As2SeTe2 (space group #14), temperature: 600, bands: hse06, carriers: electrons, doping: 19 by perturbation theory (r2SCAN) → optical dielectric constant (AMSET input) 13.6
Bi2Ca3Te6 (space group #166) by perturbation theory (r2SCAN) → optical dielectric constant (AMSET input) 10.9
AuCdCuSiTe4 (space group #82), temperature: 600, bands: hse06, carriers: electrons, doping: 19 by perturbation theory (r2SCAN) → optical dielectric constant (AMSET input) 12.4
In4La4O11 (space group #1) by perturbation theory (r2SCAN) → optical dielectric constant (AMSET input) 5.5
BaHfN2 (space group #129) by perturbation theory (r2SCAN) → optical dielectric constant (AMSET input) 6.5
Ag2BiO3 (space group #34) by perturbation theory (r2SCAN) → optical dielectric constant (AMSET input) 8.4
HgN2Si (space group #33) by perturbation theory (r2SCAN) → optical dielectric constant (AMSET input) 6.7